Calculations on a neutral magnesium vacancy defect in Cu₃MgFe₂O₈ (R3̄m, No. 166) (magnesium-rich environment) with r2SCAN+U yield a formation energy of 7.16 eV.

With HSE06 hybrid DFT, we obtain for a neutral Au interstitial in WAs2 (C2/m) (36-atom cell, W-rich) (remark: doubtful: it includes the strain energy of another functional's geometry) a formation energy of 4.70 eV.

With r2SCAN meta-GGA, we obtain for a neutral phosphorus vacancy defect in Rb₂Cu(H₂P₂O₇)₂·2H₂O (P1̄, No. 2) (2i site at (0.25, 0.69, 0.76), P-rich conditions) a formation energy of 10.64 eV.

With r2SCAN meta-GGA, we obtain for a neutral vanadium vacancy defect in V₅S₈ (C2/m, No. 12) (under V-rich growth conditions, 2a site at x = 0, y = 0, z = 0) a formation energy of 3.50 eV.

Calculations on a neutral Bi vacancy in Bi2MoO6 (Pca21) (site 4a at 0.03 0.08 0.01, Bi-rich) with r2SCAN meta-GGA yield a formation energy of 6.36 eV.

Calculations on a neutral native hafnium interstitial in HfPt₃S₂Se₆ (Cm, No. 8) (24 atoms per supercell, pure elements as reference) with HSE06+D3(BJ) (remark: doubtful: it includes the strain energy of another functional's geometry) yield a formation energy of -2.08 eV.

With r2SCAN meta-GGA, we obtain for a neutral potassium vacancy defect (14-fold site) in K₅PtAuO₂ (P4/mmm, No. 123) (36 atoms per supercell, pure elements as reference) a formation energy of 1.21 eV.

With r2SCAN meta-GGA, we obtain for a neutral iron vacancy defect in FeB (Cmcm, No. 63) (iron-rich environment) a formation energy of 1.82 eV.

Calculations on a neutral nitrogen vacancy defect (next to 2 Mo and 4 W) in WMo₃N₂ (P4̄m2, No. 115) (24 atoms per supercell, pure elements as reference) with PET-OMAD-S (machine-learned potential) yield a formation energy of 0.72 eV.

Calculations on a neutral titanium vacancy defect (next to 12 Fe, 1 Pt and 3 Ti) in Ti₃Fe₈Pt (P3m1, No. 156) (36 atoms per supercell, pure elements as reference) with r2SCAN meta-GGA (remark: doubtful) yield a formation energy of 3.85 eV.

With r2SCAN meta-GGA, we obtain for a neutral Sr vacancy in Li2SrAsH (Cmcm) (40-atom cell, from the pure elements) a formation energy of 3.80 eV.

Calculations on a neutral W vacancy in W2Fe5SiB2 (P4/mbm) (W-rich) with r2SCAN meta-GGA yield a formation energy of 2.83 eV.